First-principles data

At the DFT (r2SCAN) level, monoclinic La₂RuCu (P2₁/m) shows a minimum Ru–Cu interatomic distance of 2.70 Å and a minimum La–Ru interatomic distance of 2.84 Å.